DFT results

crystal & functional & Debye temperature [K] & experiment \\
\hline
chalcopyrite zinc tin arsenide & PBE0 & 289 & Debye temperature 271 K (from data near 4 K, thermal conductivity) \\